Calculated properties

| compound | symmetry | case | measured | functional | remark | result |
|---|---|---|---|---|---|---|
| Y3NiSi3 | Imm2, orthorhombic | - | - | r²SCAN | - | density of states at the Fermi level 0.53 per eV per atom |
| MoPt2 | Immm | (110) surface, ending in MoPt2 over MoPt2 | - | r²SCAN | - | surface energy σ 2.14 J/m² |
| Cs2HgSe2 | Pbam, orthorhombic | - | - | r2SCAN+rVV10 | - | largest phonon frequency in the Brillouin zone 272 cm^-1; frequency of the highest longitudinal optical (LO) mode at the Γ point 272 cm^-1; phonon band centre 82 cm^-1; Debye temp. (from avg. phonon frequency) 157 K; widest phononic band gap 87 cm^-1; zero-point energy correction 15.2 meV per atom |
| CsAuS | Cmcm | - | - | r2SCAN+rVV10 | - | root-mean-square displacement of sulfur atoms along a at 298 K 0.198 angstrom; root mean square displacement (RMSD) of S along the crystallographic b axis at 298 K 0.159 angstrom; u_rms of S along c at 298 K 0.171 angstrom |
| LiCa2PaS5 | Cmc21, orthorhombic | - | - | r2SCAN+rVV10 | - | EFG tensor eigenvalue Vzz for Li -0.081 ×10²¹ V/m²; EFG asymmetry parameter η at the Li site 0.71; magnitude of the Li quadrupole coupling constant 0.078 MHz; highest Li NQR frequency 0.042 MHz; EFG tensor eigenvalue Vzz for Pa 26.5 ×10²¹ V/m²; EFG asymmetry parameter η at the Pa site 0.05 |
| Ca2TiO4 | Pnma | Ti on Ca's site, site 4a at 0 0 0, in the growth that favours it most | - | r2SCAN with HSE06 band edges | further charges may be stable | formation energy with the Fermi level at midgap -0.44 eV |
| InPO4 | I-4, tetragonal | - | InPO4 (Cmcm): band gap = 3.8 eV | HSE | - | calculated band gap 5.37 eV |
| NiTeO | P4/nmm, tetragonal | - | - | PBEsol+DMFT | - | largest local d moment surviving at long times in the paramagnet 1.572 μ_B; largest unscreened (instantaneous) d-shell local moment 1.757 μ_B |